Calculations on double perovskite Ca₂AlNbO₆ with r²SCAN yield a Ca RMS displacement per axis at 298 K of 0.081 Å, an Al RMS displacement per axis at 298 K of 0.058 Å, a Nb RMS displacement per axis at 298 K of 0.053 Å and an O RMS displacement per axis at 298 K of 0.075 Å. With Stillinger-Weber (force field), we obtain for ordered Zn₀.₇₅Cd₀.₂₅S (#186) an atomic volume of 21 Å³/atom. Calculations on Cu₂HgGeSeS₃ (#8) with HSE06 + spin-orbit coupling yield a σ/τ in the direction of maximum conductivity at zero doping and T = 600 K of 0.00048 ×10¹⁸ per Ω m s, a σ/τ in the direction of maximum conductivity at zero doping and T = 900 K of 0.019 ×10¹⁸ per Ω m s, a second-largest principal value of intrinsic σ/τ at 600 K of 0.00043 ×10¹⁸ per Ω m s, a second-largest principal value of intrinsic σ/τ at 900 K of 0.019 ×10¹⁸ per Ω m s, a lowest principal conductivity over scattering time at 600 K without doping of 0.00040 ×10¹⁸ per Ω m s and a lowest principal conductivity over scattering time at 900 K without doping of 0.017 ×10¹⁸ per Ω m s. Calculations on CdF₂ (#136) with an optimally tuned hybrid (PBE-based, with a spin-orbit correction) yield a computed difference between the minimum direct gap and the fundamental gap with the optimally tuned hybrid functional of 0.00 eV. With GGA-PBEsol, we obtain for K2MgZnSTe2 (Cm) an enthalpy of formation of -1.0 eV/atom. Calculations on SrNiCo2F8 (P2/m) with r2SCAN+U yield a total magnetic moment per atom of 0.0 μ_B/atom. Calculations on Y₂CuSe (#63) with r²SCAN yield a bare Drude plasma energy of 3.00 eV, a minimum Drude plasma frequency over polarization directions of 1.78 eV, a lowest plasmon excitation energy of 14.93 eV, a LSPR quality factor −ε′/ε″ (λ = 633 nm) of 0.62, a solar absorptance of an opaque sample of 46 % and a visible light transmittance of a 10 nm film of 56 %. With r2SCAN with HSE06 band edges, we obtain for the Si vacancy in BaSi₂O₂N₂ (#60) a (+/0) CTL above the VBM of 1.75 eV, a (+/0) CTL below the CBM of 2.69 eV, a (0/−) CTL above the VBM of 2.89 eV, a (0/−) CTL below the CBM of 1.54 eV, a (−/4−) CTL above the VBM of 2.98 eV and a (−/4−) CTL below the CBM of 1.46 eV. Calculations on Zn₂Si₂AsP₃ (#5) with r2SCAN + spin-orbit coupling yield a thermopower of the undoped material at 900 K assuming DOS-proportional scattering of -103 μV/K. Calculations on NiPtF₆ (#163) (evaluated at temperature T = 300 K) with r2SCAN+U yield a κ_ph of 8.2 W/m·K, a lattice thermal conductivity κ_l in the absence of isotopic disorder of 8.2 W/m·K, a lattice thermal conductivity including grain-boundary scattering (100 nm grains) of 5.6 W/m·K, a thermal diffusivity of the lattice of 2.9 mm²/s, a C_V per unit volume of 2.85 MJ/(m³ K) and a heat-capacity-weighted anharmonic linewidth (% of frequency) of 1.9. With DFT-LDA, we obtain for ZnGeIn₂O₅ (#156) an electron band mass of 0.22 mₑ. With r2SCAN+rVV10, we obtain for tetragonal strontium tungstate (001)/orthorhombic tantalum(V) nitride (110) an ideal work of separation (W_sep) of 0.99 J m⁻², a minimum interfacial distance of 1.96 Å and an interfacial dipole shift of -0.60 eV. With r²SCAN, we obtain for La₂Ir₃PdGa₄ (#115) a density of states at the Fermi energy including spin-orbit interaction of 0.58 per eV per atom. With r²SCAN, we obtain for ordered GaAs₀.₇₅P₀.₂₅ (#215) an enthalpy of formation of -0.5 eV/atom. With r²SCAN, we obtain for α-GaPO₄ (#152) (evaluated at temperature T = 600 K) a median group velocity v_g of the heat carriers of 2.8 km/s. With r²SCAN, we obtain for Y₃IrAg₂In₃ (#189) a bare Drude plasma energy of 3.46 eV, a minimum Drude plasma frequency over polarization directions of 2.75 eV, a lowest plasmon excitation energy of 12.45 eV, a solar absorptance of an opaque sample of 45 %, a visible light transmittance of a 10 nm film of 26 % and a width of the photon-energy range with hyperbolic dispersion of 0.00 eV. With MACE-MPA-0 (machine-learned potential), we obtain for LiIr₂ (#227) a frequency of the lowest Γ-point optical mode (negative values denote imaginary frequencies) of -42.99 cm^-1. Calculations on PuRuB₂ (#62) with r²SCAN yield a bulk resistivity times mean free path along the axis where the product is largest of 58.9 ×10⁻¹⁶ Ω m² and a degree of transport spin polarisation of -23 %. Calculations on PbTaSe₂ (#187) with r²SCAN yield a N(E_F) of 0.44 per eV per atom. Calculations on La₂NiAu₃ (#25) with r²SCAN yield a density of states at the Fermi energy including spin-orbit interaction of 0.71 per eV per atom. With r²SCAN, we obtain for cubic TaC a N(E_F) of 0.30 per eV per atom. With r²SCAN, we obtain for AgIn₄SnS₈ (#160) an optical reflectivity R at 450 nm of 27 %, an optical reflectivity R at 550 nm of 22 %, an optical reflectivity R at 633 nm of 20 % and an optical reflectivity R at 650 nm of 20 %. Calculations on Re₇Ir (#187) with r²SCAN yield a total magnetic moment per atom of 0.0 μ_B/atom. Calculations on Na₂PbVCl₈ (#10) with HSE yield a max. abs. magnetic moment per V atom (within atomic spheres) of 1.62 μB, a max. abs. magnetic moment per Pb atom (within atomic spheres) of 0.14 μB and a max. abs. magnetic moment per Cl atom (within atomic spheres) of 0.12 μB. Calculations on CuGa₂Si₂ (#164) with r²SCAN yield an enthalpy of formation of 0.0 eV/atom. Calculations on HfTa₃C₄ (#221) with DFT-LDA yield a computed E_gap of 0.0 eV. Calculations on monolayer lead iodide stacked on monolayer hafnium nitride iodide with r2SCAN+rVV10 yield an interfacial binding energy (E_b) of 11.15 meV/Å² and an interlayer separation of 3.806 Å. Calculations on RhPtZn6 (Fmmm) with r²SCAN yield a bulk resistivity times mean free path along the axis where the product is largest of 14.1 ×10⁻¹⁶ Ω m². Calculations on TiTaNb₂Mo (#11) with r²SCAN yield a single-crystal elastic constant C11 of 274 GPa, a single-crystal elastic constant C12 of 139 GPa, a single-crystal elastic constant C13 of 139 GPa, a single-crystal elastic constant C22 of 270 GPa, a single-crystal elastic constant C23 of 151 GPa and a single-crystal elastic constant C33 of 255 GPa. Calculations on LaPd2In (Pmma) with r²SCAN yield a bare Drude plasma energy of 4.28 eV, a minimum Drude plasma frequency over polarization directions of 3.65 eV, a lowest plasmon excitation energy of 10.49 eV, a LSPR quality factor −ε′/ε″ (λ = 633 nm) of 0.12, a solar absorptance of an opaque sample of 42 % and a visible light transmittance of a 10 nm film of 29 %. With r²SCAN, we obtain for YGa₃ (#166) a real part of the dielectric function at 633 nm of -14 and an optical dielectric constant (imaginary part, 633 nm) of 33. With r2SCAN and r2SCAN+rVV10, we obtain for ZrSeS (#156) (remark: signs depend on the cell's orientation) a linear EO (Pockels) coefficient r51 of -4.47 pm/V, a linear EO (Pockels) coefficient r22 of -3.07 pm/V, a linear EO (Pockels) coefficient r33 of 1.62 pm/V and a linear EO (Pockels) coefficient r13 of 0.23 pm/V.